Computed values

Within r2SCAN+D3(BJ), AlGa2InSb4 in P3m1 is found to have a volume of the unit cell of 240.8 Å³ and a number of formula units Z of 1.